Simulation summary

r2SCAN with HSE06 band edges gives Vac_Si in benitoite-type BaSi4O9 (Wyckoff site 6k, x = 0.45, y = 0.03, z = 0.25, growth conditions minimizing the defect formation energy) a formation energy at the VBM for charge state +2 of 3.12 eV, a formation energy at the VBM for charge state +1 of 4.29 eV, a formation energy at the VBM for charge state 0 of 5.61 eV, a formation energy at the VBM for charge state -1 of 7.81 eV, a formation energy at the VBM for charge state -2 of 10.84 eV and a formation energy at the VBM for charge state -3 of 14.54 eV.
r2SCAN meta-GGA gives monoclinic intermetallic NbNi6Cu5 (P2/m, monoclinic) an imaginary part of the interband dielectric function at 0.5 eV of 89, an imaginary part of the interband dielectric function at 0.75 eV of 72, an imaginary part of the interband dielectric function at 1 eV of 55, an imaginary part of the interband dielectric function at 1.25 eV of 47, an imaginary part of the interband dielectric function at 1.5 eV of 41 and an imaginary part of the interband dielectric function at 2 eV of 26.
HSE06 hybrid DFT gives tetragonal SrAgSCl (P4/nmm, tetragonal) (under uniaxial strain of +2.4% in the [001] direction) a calculated band-gap energy of 2.11 eV.
r2SCAN with HSE06 band edges gives La_Ga in rhombohedral zinc indium gallium oxide ZnInGaO4 (R3m, rhombohedral) a (+/0) donor level above the valence band of 0.43 eV and a (+/0) donor level below the conduction band of 2.58 eV.
DFT-LDA gives Mg3Mn3Se4Te2 (P3m1) (+3% biaxial strain in the (0001) plane) (remark: not the ground state) a calculated band-gap energy of 0.26 eV.
r2SCAN+rVV10 predicts that C4H3FN2O2 (P21/c) has an electric field gradient Vzz at F of 28.7 ×10²¹ V/m² and a F quadrupolar asymmetry parameter ηQ of 0.09.
r2SCAN meta-GGA gives tetragonal barium aluminum silicide BaAl2Si2 (I4/mmm, tetragonal) an imaginary part of the interband dielectric function at 0.5 eV of 30, an imaginary part of the interband dielectric function at 0.75 eV of 12, an imaginary part of the interband dielectric function at 1 eV of 7.0, an imaginary part of the interband dielectric function at 1.25 eV of 6.5, an imaginary part of the interband dielectric function at 1.5 eV of 12 and an imaginary part of the interband dielectric function at 2 eV of 20.
r2SCAN+rVV10 gives monoclinic BiMg2Se3F (C2/m, monoclinic) a calculated density of 5.66 g/cm3, a signed distance to the hull of all other phases (positive above) of 87 meV/atom and a cohesive energy per atom of 3.70 eV atom⁻¹.